NbRh3 (space group Pm-3m) / DFT (PBE) / unit cell volume 58.87 Å³ / number of atoms in the cell 4
Zr3Ta3Sn4 (space group Amm2) / PET-OMat-S (machine-learned potential) / unit cell volume 426.2 Å³ / number of formula units Z 2